Simulation summary

[r2SCAN meta-GGA] Ta4ZnGa (P4/mcc): DOS at EF with SOC = 0.59 per eV per atom
[r2SCAN meta-GGA] BaCo2Al9 (P6/mmm): average interband dielectric loss factor ε″ over the 800–2500 nm band = 16
[r2SCAN meta-GGA] Lu16TaV15O64 (I-4m2): density = 6.43 g/cm3, energy relative to competing phases = 11 meV atom⁻¹, cohesive energy of the solid = 6.68 eV atom⁻¹
[r2SCAN meta-GGA] Ag4SiP8 (I41/a): incompressibility = 81 GPa
[r2SCAN meta-GGA] CoIr2 (Immm), (001)-oriented surface: γ_surf = 2.69 J m⁻²
[r2SCAN meta-GGA] Sc6CP2 (P21/c): main component Vzz of the EFG tensor at C = -0.51 ×10²¹ V/m², asymmetry parameter η of the C EFG tensor = 0.62, main component Vzz of the EFG tensor at P = -2.48 ×10²¹ V/m², asymmetry parameter η of the P EFG tensor = 0.30
[r2SCAN meta-GGA] AcAgF4 (P4/mmm): main component Vzz of the EFG tensor at Ag = 0.50 ×10²¹ V/m², asymmetry parameter η of the Ag EFG tensor = 0.00, main component Vzz of the EFG tensor at Ac = 12.0 ×10²¹ V/m², asymmetry parameter η of the Ac EFG tensor = 0.00, main component Vzz of the EFG tensor at F = 0.65 ×10²¹ V/m², asymmetry parameter η of the F EFG tensor = 0.55
[HSE06 hybrid DFT] CsCuZrSe3 (Cmcm): theoretical band gap Eg = 1.00 eV
[r2SCAN with HSE06's shift] a-P8S12Sb55Se25 (remark: a learned potential made the glass; this method failed a lab check: Tauc gap, between like materials): theoretical E_Tauc = 0.606 eV
[r2SCAN meta-GGA] Al2InP3 (P6322), biaxially strained by -3.6% in the (10-10) plane, cell otherwise fixed (remark: doubtful): lowest q = 0 optical phonon frequency ν_opt (minus sign if imaginary) = 46.62 cm^-1
[r2SCAN meta-GGA] SrAu2In3 (C2/m): average volume per atom = 25.1 Å³ per atom
[r2SCAN meta-GGA] CsRbCN2 (Cm): number of 5p electrons per cesium atom in filled states = 5.9, centre of gravity of the occupied Cs 5p states with respect to the top of the valence band = -8.37 eV, number of 4p electrons per rubidium atom in filled states = 6.0, centre of gravity of the occupied Rb 4p states with respect to the top of the valence band = -11.25 eV, number of 2p electrons per carbon atom in filled states = 2.0, centre of gravity of the occupied C 2p states with respect to the top of the valence band = -4.30 eV
[RPBE] Ag2PdO2 (Immm): heat of formation = -0.12 eV atom⁻¹
[r2SCAN with HSE06 band edges] In2AsP(001)/Er3Si5 interface (remark: this method failed a lab check: a barrier's change between two contacts on one III–V crystal; this method failed a lab check: a barrier's change between two nitrides or other such compounds on Si or Ge; 4f levels left out): barrier height ΦBn = -0.15 eV, barrier height ΦBp = 0.90 eV
[r2SCAN+rVV10 with HSE06 band edges] SrLaAgSe2S (Cmcm), V_La, at the defect's most favorable μ limit (remark: further charges may be stable): ΔHf (EF = E_VBM + Eg/2) = 1.91 eV
[r2SCAN meta-GGA] GdCuO2 (P63/mmc), V_Gd⁰, Gd-rich conditions: defect formation energy (no ionic relaxation) = 12.59 eV, change in total magnetic moment = 4.1 μ_B